Computed values

Task: estimate the r2SCAN result for LaAuZn2Si (space group Imm2, #44).
Answer: E above hull 20 meV/atom, energy of cohesion 3.59 eV atom⁻¹, electronic density of states at the Fermi level N(E_F) 0.34 per eV per atom, Sommerfeld parameter γ from the bare DOS at E_F 3.95 mJ/(mol K²), calculated density 8.48 g/cm3 and formation enthalpy with spin-orbit coupling -0.613 eV atom⁻¹

Task: estimate the r2SCAN result for BaRu2In9 (space group P6/mmm).
Answer: E above hull 41 meV/atom, energy of cohesion 3.33 eV atom⁻¹, electronic density of states at the Fermi level N(E_F) 0.34 per eV per atom, Sommerfeld parameter γ from the bare DOS at E_F 9.6 mJ/(mol K²) and calculated density 7.72 g/cm3

Q: What does r2SCAN give for Ti3PtN (space group R-3c, #167)?
A: The E above hull is 0.0 meV/atom, the energy of cohesion is 6.26 eV atom⁻¹, the electronic density of states at the Fermi level N(E_F) is 0.54 per eV per atom, the Sommerfeld parameter γ from the bare DOS at E_F is 6.35 mJ/(mol K²), the calculated density is 8.60 g/cm3 and the formation enthalpy with spin-orbit coupling is -1.360 eV atom⁻¹.

Task: estimate the r2SCAN result for Ca2Pd7 (space group R-3m, #166).
Answer: E above hull 0.0 meV/atom, energy of cohesion 4.16 eV atom⁻¹, electronic density of states at the Fermi level N(E_F) 0.77 per eV per atom, Sommerfeld parameter γ from the bare DOS at E_F 16.29 mJ/(mol K²) and calculated density 8.38 g/cm3

Task: estimate the r2SCAN result for ErRu2Ge2 (space group I4/mmm, #139).
Answer: E above hull 0.0 meV/atom, electronic density of states at the Fermi level N(E_F) 0.43 per eV per atom, Sommerfeld parameter γ from the bare DOS at E_F 5.05 mJ/(mol K²) and calculated density 9.83 g/cm3

Task: estimate the r2SCAN result for FeB-type HfSi (space group Pnma).
Answer: E above hull 0.0 meV/atom, energy of cohesion 6.37 eV atom⁻¹, electronic density of states at the Fermi level N(E_F) 0.19 per eV per atom, Sommerfeld parameter γ from the bare DOS at E_F 0.90 mJ/(mol K²), calculated density 10.14 g/cm3 and formation enthalpy with spin-orbit coupling -0.862 eV atom⁻¹
Experimentally, it has a density of 10.27 g/cm³ (FeB type) and a formation enthalpy of -142 kJ/mol (298 K).

Task: estimate the r2SCAN result for Ti5Ru4In (space group P4/mmm, #123).
Answer: E above hull 43 meV/atom, energy of cohesion 5.78 eV atom⁻¹, electronic density of states at the Fermi level N(E_F) 0.26 per eV per atom, Sommerfeld parameter γ from the bare DOS at E_F 6.1 mJ/(mol K²) and calculated density 8.23 g/cm3

Q: What does r2SCAN give for La6Y5Mg (space group Immm, #71)?
A: The E above hull is 51 meV/atom, the energy of cohesion is 3.80 eV atom⁻¹, the electronic density of states at the Fermi level N(E_F) is 1.05 per eV per atom, the Sommerfeld parameter γ from the bare DOS at E_F is 29.8 mJ/(mol K²) and the calculated density is 5.14 g/cm3.